First-principles data

r2SCAN run on Hf3Zn7Al2 [R-3m] finished: energy of formation = -0.25 eV per atom
DD-RSH-CAM run on Ge7Si9 [Pm], Al on Ge's site, site 1a at 0.63 0 0.63 finished: transition level above valence band (0/-1) = 0.02 eV, transition level below conduction band (0/-1) = 0.90 eV
r2SCAN run on Ag2MgGaF7 [Imma] finished: elastic constant (C44) = 35.9 GPa, elastic constant (C55) = 29.0 GPa, elastic constant (C66) = 28.5 GPa
r2SCAN+U run on BaDy2NiO5 [Immm], (011) surface, ending in half a plane of Ba over O (remark: 4f moments left out) finished: moment within spheres of topmost atoms (Ni) = 1.59 μB
r2SCAN run on NiAuSe2 [#194] finished: sizes of spin moments (with spin-orbit coupling, Ni) = 0.80 μB
r2SCAN+rVV10 run on RuAl(100) [Pm-3m] grown on Rb3AuO(100) [Pm-3m] finished: shortest distance across = 1.82 Å, interface dipole = 2.62 eV
HSE06+BSE run on Ca2Hf3O8 [C2/m] finished: binding energy of the lowest direct exciton = 0.802 eV, energy of the lowest bright exciton = 5.236 eV, refractive index at 589 nm with excitons = 2.011
r2SCAN+rVV10 run on MoSi2(001) [I4/mmm] grown on InGaN2(010) [Pmc21] [wurtzite (10-10)] finished: shortest distance across = 1.73 Å, interface dipole = 0.70 eV
r2SCAN+U+rVV10 run on NaAgMnI4 [#82] finished: mean electron mass = 0.30 electron masses
r2SCAN run on TiAl contact to SiGe(100) finished: interface energy = 0.45 J/m²
r2SCAN run on Sc2Mg2Fe [#139] finished: mean Bader basin volume (Sc) = 14.0 Å³, mean Bader basin volume (Mg) = 24.2 Å³, mean Bader basin volume (Fe) = 26.8 Å³
r2SCAN run on BaCuPS4 [#82] (remark: signs depend on the cell's orientation) finished: second-harmonic coefficient (d31) = -35.8 pm/V, second-harmonic coefficient (d14) = -18.5 pm/V
r2SCAN run on WRu3 [#59] finished: colour CIELAB (L*) = 83, colour CIELAB (a*) = 1, colour CIELAB (b*) = -1, colour CIELAB (C*) = 1
r2SCAN run on Ca2PtZn [P4/mmm] finished: unscreened plasma energy of free electrons = 5.70 eV, least unscreened plasma energy over polarisations = 5.43 eV, lowest plasmon = 5.43 eV, plasmonic quality −ε1/ε2 at 633 nm = 1.0, sunlight absorbed by an opaque piece = 32 %, daylight through a 10 nm film = 43 %
r2SCAN run on LaIrZn [P-6m2] finished: volume = 22.0 Å³ per atom
r2SCAN run on Sr4Mg3Ir2 [#12] finished: wavelength (dip in reflectance) = 420 nm, reflectance (dip in reflectance) = 40 %